Crystal & Space group & Functional & Result \\
\hline
MgGeN2 & P3m1 & LAK & conventional cell volume (4 atoms) 48.78 Å³; volume per atom 12.20 Å³ \\
Cr1 Mg6 Mn1 O8 & P4/mmm & r2SCAN+U & conventional cell volume (Z = 1) 155.8 Å³; volume per atom 9.740 Å³ \\
S1 Sn5 Te4 & I4/mmm & DFT (PBE) & conventional cell volume (20 atoms) 627.9 Å³ \\
Al3 Mn2 Ni1 & P4/mmm & DFT (r2SCAN) & conventional cell volume 78.54 Å³; number of formula units Z 1 \\
rutile niobium dioxide & P4_2/mnm & DFT (r2SCAN) & conventional cell volume (6 atoms) 70.62 Å³; volume per atom 11.77 Å³ \\
C3 Nb1 Ta1 W1 & Imm2 & MACE-MPA-0 (machine-learned potential) & conventional cell volume (Z = 2) 132.7 Å³; volume per atom 11.06 Å³ \\
BaSrCa2Te8 & P422 & DFT (r2SCAN) & conventional cell volume (12 atoms) 413.6 Å³ \\
Br6 Sn1 V2 & P312 & r2SCAN+rVV10 & conventional cell volume 258.7 Å³; number of formula units Z 1 \\
LaAuGa6 & P4/mmm & WC & conventional cell volume 156.6 Å³; number of atoms in the cell 8 \\
Ag1 K1 Se1 & P4/nmm & DFT (PBEsol) & conventional cell volume 150.5 Å³; number of atoms in the cell 6 \\
As2 Ca2 P1 Sr1 & Amm2 & TM & conventional cell volume 638.7 Å³; number of formula units Z 4 \\
La4Os3 & I-43d & DFT (PBE) & conventional cell volume (28 atoms) 714.0 Å³ \\